Calculated properties

Crystal & Space group & System & Theory & Cell volume per atom [Å³ per atom] \\
\hline
trigonal SrNiSO$_6$ & P312 & +0.5% biaxial strain in the (0001) plane & PET-OMAD-S (machine-learned potential) & 11 \\